Crystal  Symmetry  Theory  Result
chromium(III) fluoride  Fd-3m, #227  r²SCAN+U  elastic constant C$_{11}$ 108 GPa; elastic constant C$_{12}$ 39.8 GPa; elastic constant C$_{44}$ 50.0 GPa
Ca$_3$LaPt$_8$  R3m, #160  r²SCAN  elastic constant C$_{11}$ 238 GPa; elastic constant C$_{12}$ 108 GPa; elastic constant C$_{13}$ 99.4 GPa; elastic constant C$_{33}$ 247 GPa; elastic constant C$_{44}$ 56.3 GPa; elastic constant C$_{14}$ -13.3 GPa